Calculated properties

r²SCAN gives VRu2 (Immm) (+0.8% biaxial strain in the (100) plane) (remark: without LO-TO splitting) a highest zone-center phonon of 233 cm⁻¹.
r²SCAN gives aragonite-type BaCO₃ an electron mass (along c) of 0.78 m_e, an electron mass (along b) of 1.0 m_e and an electron mass (along a) of 1.1 m_e.